Computed values

r²SCAN gives Cr3Ge in contact with O-terminated diamond(111) an interfacial energy σ of -3.73 J m-2. r²SCAN gives TiAl on InP(001) an interfacial energy σ of 0.0874 J m-2. r²SCAN gives Sr5Si3 in contact with Si(100), with As segregation an interfacial energy σ of -0.17 J m-2. r²SCAN predicts that Sc in contact with CdS(0001) has an interfacial energy σ of -3.39 J m-2. r²SCAN gives PdCu3 on ZnO(10-10) an interfacial energy σ of 1.42 J m-2.